DFT results

compound  symmetry  functional  result
Na2TlInI4  Imma  HSE06  electron band mass 0.45 m_e
Ag2RhV2Se6  P-1  r2SCAN  silver 4d occupation number per atom 9.8; Ag 4d-band center vs. VBM (occupied states) -3.80 eV; rhodium 4d occupation number per atom 8.0; Rh 4d-band center vs. VBM (occupied states) -2.68 eV; vanadium 3d occupation number per atom 3.7; V 3d-band center vs. VBM (occupied states) -1.83 eV